With r2SCAN+U, we obtain for Ag₂PbNpCl₈ [P-1, no. 2] a VBM offset between the two spin channels of 0.07 eV and an opposite-spin conduction band edge above the CBM of 0.71 eV.
Calculations on Zr₆PtBi₂ [P-62m, no. 189] with Eliashberg theory (on r2SCAN's linear response, with PBEsol's spin-orbit correction) yield a Sommerfeld constant from r2SCAN with any spin-orbit coupling correction included of 19.05 mJ/(mol K²), an anisotropic Eliashberg Tc (r2SCAN, with any spin-orbit correction) of 0.3 K, a λ of 0.40, a superconducting critical temperature Tc from the isotropic Eliashberg equations of 0.3 K, a defect-free London length λL calculated with r2SCAN, including the spin-orbit correction if any of 75 nm and a clean-limit coherence length of 1410.1 nm.
With HSE06 + SOC, we obtain for electrons in Cu2CdGeTeS3 [Cm] a Seebeck coefficient (1e+18 cm⁻³ doping, 300 K) of -260 μV K⁻¹, a Seebeck coefficient (1e+19 cm⁻³ doping, 300 K) of -99 μV K⁻¹ and a Seebeck coefficient (1e+20 cm⁻³ doping, 300 K) of -45 μV K⁻¹.
With r2SCAN, we obtain for Sb-121 Moessbauer spectrometry of PdPtSb₄ [P2₁/c, no. 14] an average isomer shift relative to InSb of -0.71 mm/s.
Calculations on Ba3V2O8 [R-3m] (-0.75% uniaxial strain along [1-100]) with HSE06 yield a computed energy band gap of 5.38 eV. As measured, unstrained Ba3V2O8 (rhombohedral, R-3m) has an optical gap of 4.0 eV (fundamental absorption boundary, optical absorption).
Calculations on CaLaGa3OS6 [P21] with HSE06 yield a computed direct gap Eg^dir of 3.83 eV and a computed band gap with SOC of 3.80 eV.
Calculations on amorphous La₀.₇₄Ti₀.₂₆O₁.₆₃ with r2SCAN+rVV10 (remark: a learned potential made the glass; this method failed its lab check; its conductivities tend to be low) yield a thermal conductivity (Allen-Feldman, 300 K) of 0.757 W/m-K and a thermal diffusivity at room temperature of 0.344 mm²/s.
With r2SCAN, we obtain for CaMnCoSi₂ [I-4m2, no. 119] a principal component of the electric field gradient at the silicon site of -2.64 ×10²¹ V/m² and an EFG asymmetry parameter η at the Si site of 0.98.